With r2SCAN meta-GGA, we obtain for monoclinic AcWO4Br (C2/m, no. 12) a convex hull distance ΔE_hull of 0.0 meV/atom, a cohesive energy of the solid of 6.26 eV atom⁻¹, a mass density of 6.08 g/cm3 and a ΔHf (incl. SOC) of -2.791 eV atom⁻¹.

With r2SCAN+rVV10, we obtain for monoclinic Cs4HCl2F (P2/m, no. 10) a principal EFG component Vzz at the H site of -0.026 ×10²¹ V/m², a hydrogen electric field gradient (EFG) asymmetry parameter of 0.27, a H quadrupolar coupling magnitude of 0.0018 MHz, a highest NQR transition frequency for H of 0.0015 MHz, a principal EFG component Vzz at the F site of 0.131 ×10²¹ V/m² and a fluorine electric field gradient (EFG) asymmetry parameter of 0.66.